First-principles data

| formula | space group | method | result |
|---|---|---|---|
| BaPb₄Se₅ | Immm | r2SCAN | unit cell volume 618.4 Å³; number of atoms in the cell 20 |
| Pd₃Te₄ | Fd3̄m | r2SCAN+rVV10 | volume of the unit cell (56 atoms) 1402 Å³; volume per atom 25.03 Å³ |
| In₄S₃ | Pnnm | r2SCAN | volume of the conventional unit cell (28 atoms) 731.1 Å³ |
| ZrTiN₂ | R3̄m | PBEsol | cell volume V (hexagonal axes) 126.6 Å³; number of formula units Z 3 |
| Pb₈O₅(AsO₄)₂ | C2/m | r2SCAN | unit cell volume 1664 Å³; number of atoms in the cell 92 |
| Y₂Sc₃N₅ | C2/m | PET-MAD-S 1.6 (machine-learned potential) | unit-cell volume 254.2 Å³; number of atoms in the cell 20; volume per atom 12.71 Å³ |
| TiCoCuAg | P4mm | PBEsol | cell volume V 53.88 Å³; number of atoms in the cell 4; volume per atom 13.47 Å³ |
| C6Cl2N2S4 | P21/c | r2SCAN+D4 | cell volume 469.4 Å³; number of formula units Z 2; volume per atom 16.76 Å³ |